AlCl2F (Cmc21, orthorhombic) was studied in optB86b-vdW, where its theoretical band gap equals 4.77 eV. ordered ReS0.5Se1.5 (P3m1, trigonal) was studied in r²SCAN (remark: doubtful: it includes the strain energy of another functional's geometry), where its ΔE_f equals -0.16 eV atom⁻¹. Within PBEsol, hafnium germanate (P-421m, tetragonal) ((001) in-plane biaxial strain of +1.2%) is found to have a static ε_r of 24.4. Within r2SCAN+U, Br5In3Mo (C2/m, monoclinic) is found to have a maximum on-site magnetic moment of 2.88 μB, a magnetization of 0.00 T and an energy gain of the FM state over the most stable alternative spin configuration of -49 meV per magnetic atom.